Computed values

At the r2SCAN+U+rVV10 level, Rb2LiNiCl6 (space group P-3m1) shows a phonon entropy S_ph(50 K) of 60 J/(mol K), a phonon entropy S_ph(100 K) of 153 J/(mol K), a phonon entropy S_ph(200 K) of 291 J/(mol K), a phonon entropy S_ph(298 K) of 383 J/(mol K), a phonon entropy S_ph(600 K) of 552 J/(mol K) and a phonon entropy S_ph(1000 K) of 679 J/(mol K).
According to r2SCAN, Sb3O4F (space group P2_1/c) has a phonon entropy S_ph(50 K) of 29.6 J/(mol K), a phonon entropy S_ph(100 K) of 75.2 J/(mol K), a phonon entropy S_ph(200 K) of 152.0 J/(mol K), a phonon entropy S_ph(298 K) of 212.0 J/(mol K), a phonon entropy S_ph(600 K) of 336.0 J/(mol K) and a phonon entropy S_ph(1000 K) of 434.4 J/(mol K).
At the r2SCAN level, LiMgAlF6 (space group P321) shows a phonon entropy S_ph(50 K) of 4.5 J/(mol K), a phonon entropy S_ph(100 K) of 27.9 J/(mol K), a phonon entropy S_ph(200 K) of 94.5 J/(mol K), a phonon entropy S_ph(298 K) of 156.6 J/(mol K), a phonon entropy S_ph(600 K) of 292.5 J/(mol K) and a phonon entropy S_ph(1000 K) of 402.3 J/(mol K).
At the r2SCAN level, In2IrO6 (space group P4_2/mnm) shows a phonon entropy S_ph(50 K) of 12.6 J/(mol K), a phonon entropy S_ph(100 K) of 46.8 J/(mol K), a phonon entropy S_ph(200 K) of 118.8 J/(mol K), a phonon entropy S_ph(298 K) of 180.0 J/(mol K), a phonon entropy S_ph(600 K) of 314.1 J/(mol K) and a phonon entropy S_ph(1000 K) of 423.9 J/(mol K).
At the r2SCAN level, Hg2Sb2O7 (space group Fd-3m) shows a phonon entropy S_ph(50 K) of 25 J/(mol K), a phonon entropy S_ph(100 K) of 75 J/(mol K), a phonon entropy S_ph(200 K) of 169 J/(mol K), a phonon entropy S_ph(298 K) of 248 J/(mol K), a phonon entropy S_ph(600 K) of 414 J/(mol K) and a phonon entropy S_ph(1000 K) of 548 J/(mol K).
According to r2SCAN, SrRhTeO6 (space group P-31c) has a phonon entropy S_ph(50 K) of 13.5 J/(mol K), a phonon entropy S_ph(100 K) of 45.9 J/(mol K), a phonon entropy S_ph(200 K) of 114.3 J/(mol K), a phonon entropy S_ph(298 K) of 173.7 J/(mol K), a phonon entropy S_ph(600 K) of 306.9 J/(mol K) and a phonon entropy S_ph(1000 K) of 415.8 J/(mol K).
According to r2SCAN, PbDyCuSe3 (space group Pnma) has a phonon entropy S_ph(50 K) of 51.0 J/(mol K), a phonon entropy S_ph(100 K) of 119.4 J/(mol K), a phonon entropy S_ph(200 K) of 210.6 J/(mol K), a phonon entropy S_ph(298 K) of 267.6 J/(mol K), a phonon entropy S_ph(600 K) of 370.8 J/(mol K) and a phonon entropy S_ph(1000 K) of 447.0 J/(mol K).
At the r2SCAN level, Gd5Pb3 (space group P6_3/mcm) shows a phonon entropy S_ph(50 K) of 83.2 J/(mol K), a phonon entropy S_ph(100 K) of 190.4 J/(mol K), a phonon entropy S_ph(200 K) of 319.2 J/(mol K), a phonon entropy S_ph(298 K) of 396.8 J/(mol K), a phonon entropy S_ph(600 K) of 535.2 J/(mol K) and a phonon entropy S_ph(1000 K) of 636.8 J/(mol K).
According to r2SCAN, Ti8ON4 (space group P-4m2) has a phonon entropy S_ph(50 K) of 8 J/(mol K), a phonon entropy S_ph(100 K) of 44 J/(mol K), a phonon entropy S_ph(200 K) of 143 J/(mol K), a phonon entropy S_ph(298 K) of 233 J/(mol K), a phonon entropy S_ph(600 K) of 428 J/(mol K) and a phonon entropy S_ph(1000 K) of 586 J/(mol K).
According to r2SCAN+U, Sr(VO)2(PO4)2 (space group Fdd2) has a phonon entropy S_ph(50 K) of 10 J/(mol K), a phonon entropy S_ph(100 K) of 51 J/(mol K), a phonon entropy S_ph(200 K) of 150 J/(mol K), a phonon entropy S_ph(298 K) of 238 J/(mol K), a phonon entropy S_ph(600 K) of 442 J/(mol K) and a phonon entropy S_ph(1000 K) of 616 J/(mol K).
According to r2SCAN+U, iron(II) diphosphate (Fe2P2O7) (space group P2_1/c) has a phonon entropy S_ph(50 K) of 12 J/(mol K), a phonon entropy S_ph(100 K) of 47 J/(mol K), a phonon entropy S_ph(200 K) of 122 J/(mol K), a phonon entropy S_ph(298 K) of 187 J/(mol K), a phonon entropy S_ph(600 K) of 336 J/(mol K) and a phonon entropy S_ph(1000 K) of 463 J/(mol K).
At the r2SCAN+rVV10 level, AgC3N2H6S (space group P-1) shows a phonon entropy S_ph(50 K) of 35 J/(mol K), a phonon entropy S_ph(100 K) of 79 J/(mol K), a phonon entropy S_ph(200 K) of 147 J/(mol K), a phonon entropy S_ph(298 K) of 199 J/(mol K), a phonon entropy S_ph(600 K) of 321 J/(mol K) and a phonon entropy S_ph(1000 K) of 438 J/(mol K).
At the r2SCAN+rVV10 level, BaAu2SnS4 (space group C222_1) shows a phonon entropy S_ph(50 K) of 59.2 J/(mol K), a phonon entropy S_ph(100 K) of 130.4 J/(mol K), a phonon entropy S_ph(200 K) of 233.6 J/(mol K), a phonon entropy S_ph(298 K) of 304.8 J/(mol K), a phonon entropy S_ph(600 K) of 439.2 J/(mol K) and a phonon entropy S_ph(1000 K) of 539.2 J/(mol K).
At the r2SCAN level, CaB2S4 (space group Cccm) shows a phonon entropy S_ph(50 K) of 7.7 J/(mol K), a phonon entropy S_ph(100 K) of 34.3 J/(mol K), a phonon entropy S_ph(200 K) of 91.7 J/(mol K), a phonon entropy S_ph(298 K) of 139.3 J/(mol K), a phonon entropy S_ph(600 K) of 244.3 J/(mol K) and a phonon entropy S_ph(1000 K) of 329.0 J/(mol K).
At the r2SCAN+rVV10 level, K4Y3SbSe8 (space group R-3m) shows a phonon entropy S_ph(50 K) of 77 J/(mol K), a phonon entropy S_ph(100 K) of 238 J/(mol K), a phonon entropy S_ph(200 K) of 475 J/(mol K), a phonon entropy S_ph(298 K) of 626 J/(mol K), a phonon entropy S_ph(600 K) of 899 J/(mol K) and a phonon entropy S_ph(1000 K) of 1102 J/(mol K).
At the r2SCAN level, InAl2F9 (space group P321) shows a phonon entropy S_ph(50 K) of 14 J/(mol K), a phonon entropy S_ph(100 K) of 58 J/(mol K), a phonon entropy S_ph(200 K) of 155 J/(mol K), a phonon entropy S_ph(298 K) of 239 J/(mol K), a phonon entropy S_ph(600 K) of 420 J/(mol K) and a phonon entropy S_ph(1000 K) of 566 J/(mol K).
At the r2SCAN+rVV10 level, ordered Mg0.25Zn0.75Te (space group I-42m) shows a phonon entropy S_ph(50 K) of 13.4 J/(mol K), a phonon entropy S_ph(100 K) of 33.0 J/(mol K), a phonon entropy S_ph(200 K) of 61.6 J/(mol K), a phonon entropy S_ph(298 K) of 80.2 J/(mol K), a phonon entropy S_ph(600 K) of 114.2 J/(mol K) and a phonon entropy S_ph(1000 K) of 139.4 J/(mol K).
At the r2SCAN level, trilithium tantalate (Li3TaO4) (space group P2/c) shows a phonon entropy S_ph(50 K) of 6.4 J/(mol K), a phonon entropy S_ph(100 K) of 25.6 J/(mol K), a phonon entropy S_ph(200 K) of 82.4 J/(mol K), a phonon entropy S_ph(298 K) of 135.2 J/(mol K), a phonon entropy S_ph(600 K) of 254.4 J/(mol K) and a phonon entropy S_ph(1000 K) of 351.2 J/(mol K).
At the r2SCAN level, Co4Ni (space group I4/m) shows a phonon entropy S_ph(50 K) of 6.5 J/(mol K), a phonon entropy S_ph(100 K) of 35.0 J/(mol K), a phonon entropy S_ph(200 K) of 96.0 J/(mol K), a phonon entropy S_ph(298 K) of 140.5 J/(mol K), a phonon entropy S_ph(600 K) of 224.0 J/(mol K) and a phonon entropy S_ph(1000 K) of 286.5 J/(mol K).
At the r2SCAN level, CaAgScF6 (space group P42nm) shows a phonon entropy S_ph(50 K) of 33.3 J/(mol K), a phonon entropy S_ph(100 K) of 88.2 J/(mol K), a phonon entropy S_ph(200 K) of 186.3 J/(mol K), a phonon entropy S_ph(298 K) of 260.1 J/(mol K), a phonon entropy S_ph(600 K) of 405.9 J/(mol K) and a phonon entropy S_ph(1000 K) of 517.5 J/(mol K).
At the r2SCAN level, LaMg2VN4 (space group Pmn21) shows a phonon entropy S_ph(50 K) of 10.4 J/(mol K), a phonon entropy S_ph(100 K) of 34.4 J/(mol K), a phonon entropy S_ph(200 K) of 92.0 J/(mol K), a phonon entropy S_ph(298 K) of 144.0 J/(mol K), a phonon entropy S_ph(600 K) of 260.8 J/(mol K) and a phonon entropy S_ph(1000 K) of 357.6 J/(mol K).
At the r2SCAN+rVV10 level, La3Au3Sb4 (space group I-43d) shows a phonon entropy S_ph(50 K) of 76 J/(mol K), a phonon entropy S_ph(100 K) of 196 J/(mol K), a phonon entropy S_ph(200 K) of 352 J/(mol K), a phonon entropy S_ph(298 K) of 448 J/(mol K), a phonon entropy S_ph(600 K) of 620 J/(mol K) and a phonon entropy S_ph(1000 K) of 747 J/(mol K).
According to r2SCAN+rVV10, NaPrTe2 (space group Fd-3m) has a phonon entropy S_ph(50 K) of 30.4 J/(mol K), a phonon entropy S_ph(100 K) of 78.0 J/(mol K), a phonon entropy S_ph(200 K) of 140.0 J/(mol K), a phonon entropy S_ph(298 K) of 178.8 J/(mol K), a phonon entropy S_ph(600 K) of 247.6 J/(mol K) and a phonon entropy S_ph(1000 K) of 298.4 J/(mol K).
According to r2SCAN+U+rVV10, CsCrCl3 (space group C2/c) has a phonon entropy S_ph(50 K) of 34.0 J/(mol K), a phonon entropy S_ph(100 K) of 82.5 J/(mol K), a phonon entropy S_ph(200 K) of 152.5 J/(mol K), a phonon entropy S_ph(298 K) of 198.5 J/(mol K), a phonon entropy S_ph(600 K) of 283.5 J/(mol K) and a phonon entropy S_ph(1000 K) of 346.5 J/(mol K).
At the r2SCAN level, Ca3In2P4 (space group Pnnm) shows a phonon entropy S_ph(50 K) of 26.1 J/(mol K), a phonon entropy S_ph(100 K) of 89.1 J/(mol K), a phonon entropy S_ph(200 K) of 201.6 J/(mol K), a phonon entropy S_ph(298 K) of 280.8 J/(mol K), a phonon entropy S_ph(600 K) of 431.1 J/(mol K) and a phonon entropy S_ph(1000 K) of 544.5 J/(mol K).
According to r2SCAN+U, Mg2NiNb2O8 (space group C2/c) has a phonon entropy S_ph(50 K) of 8 J/(mol K), a phonon entropy S_ph(100 K) of 42 J/(mol K), a phonon entropy S_ph(200 K) of 133 J/(mol K), a phonon entropy S_ph(298 K) of 218 J/(mol K), a phonon entropy S_ph(600 K) of 410 J/(mol K) and a phonon entropy S_ph(1000 K) of 567 J/(mol K).
According to r2SCAN, AgB2S4O16 (space group P-1) has a phonon entropy S_ph(50 K) of 46 J/(mol K), a phonon entropy S_ph(100 K) of 115 J/(mol K), a phonon entropy S_ph(200 K) of 248 J/(mol K), a phonon entropy S_ph(298 K) of 363 J/(mol K), a phonon entropy S_ph(600 K) of 649 J/(mol K) and a phonon entropy S_ph(1000 K) of 906 J/(mol K).
According to r2SCAN, K3Sc3SnS8 (space group R-3m) has a phonon entropy S_ph(50 K) of 36 J/(mol K), a phonon entropy S_ph(100 K) of 134 J/(mol K), a phonon entropy S_ph(200 K) of 316 J/(mol K), a phonon entropy S_ph(298 K) of 448 J/(mol K), a phonon entropy S_ph(600 K) of 699 J/(mol K) and a phonon entropy S_ph(1000 K) of 888 J/(mol K).
According to r2SCAN, LaMgB3O7 (space group Cmme) has a phonon entropy S_ph(50 K) of 6 J/(mol K), a phonon entropy S_ph(100 K) of 25 J/(mol K), a phonon entropy S_ph(200 K) of 79 J/(mol K), a phonon entropy S_ph(298 K) of 136 J/(mol K), a phonon entropy S_ph(600 K) of 286 J/(mol K) and a phonon entropy S_ph(1000 K) of 421 J/(mol K).
According to r2SCAN, kieserite-type ZnSeO4·H2O has a phonon entropy S_ph(50 K) of 12.6 J/(mol K), a phonon entropy S_ph(100 K) of 43.2 J/(mol K), a phonon entropy S_ph(200 K) of 103.5 J/(mol K), a phonon entropy S_ph(298 K) of 153.9 J/(mol K), a phonon entropy S_ph(600 K) of 267.3 J/(mol K) and a phonon entropy S_ph(1000 K) of 364.5 J/(mol K).
According to r2SCAN+rVV10, RbK2TlI4 (space group P2/m) has a phonon entropy S_ph(50 K) of 124.0 J/(mol K), a phonon entropy S_ph(100 K) of 238.4 J/(mol K), a phonon entropy S_ph(200 K) of 370.4 J/(mol K), a phonon entropy S_ph(298 K) of 448.8 J/(mol K), a phonon entropy S_ph(600 K) of 587.2 J/(mol K) and a phonon entropy S_ph(1000 K) of 688.8 J/(mol K).
According to r2SCAN+rVV10, AgCuIn2Se4 (space group I-4) has a phonon entropy S_ph(50 K) of 63.2 J/(mol K), a phonon entropy S_ph(100 K) of 143.2 J/(mol K), a phonon entropy S_ph(200 K) of 259.2 J/(mol K), a phonon entropy S_ph(298 K) of 333.6 J/(mol K), a phonon entropy S_ph(600 K) of 470.4 J/(mol K) and a phonon entropy S_ph(1000 K) of 572.0 J/(mol K).